Computed values

When TlAgZn2S4 in I-42m, No. 121 is calculated with DD-RSH-CAM with spin-orbit coupling, the calculated bandgap difference (lowest direct − fundamental, DD-RSH-CAM) is 0.00 eV.